DFT results

crystal; symmetry; method; direct absorption at 589 nm [per μm]; efficiency of an ideal solar cell 0.5 μm thick by direct absorption [%]
cubic CdS; F4̄3m, no. 216; r2SCAN shifted to the HSE06 gap; 0.00; 19.7
BaCaAuSb; F4̄3m, no. 216; r2SCAN+rVV10 shifted to the HSE06 gap; 38; 17.0
NaLi₂Bi; Fm3̄m, no. 225; r2SCAN shifted to the HSE06 gap + SOC; 11; 2.8
CuFe5O8; F-43m; r2SCAN+U shifted to the HSE06 gap; 17; 22.7